Computed values

| Compound | System | Method | Superconducting transition temperature at a doping of 0.1 electrons per atom [K] | Tc (anisotropic, 0.1 e⁻/atom doping) [K] | λ at an electron doping of 0.1 e/atom | Allen-Dynes logarithmic average frequency ωln for n-type doping of 0.1 carriers per atom [meV] |
|---|---|---|---|---|---|---|
| CdI2-type tin diselenide | carriers: electrons, per-atom: 0.1 | DFT (PBEsol) | 4.1 | 4.4 | 0.72 | 10.0 |